Computed values

- TaCo4Au (F-43m): EAM (force field) polycrystalline longitudinal sound velocity 4.579 km/s, vt (polycrystal) 2.214 km/s, θD from elastic constants 314.1 K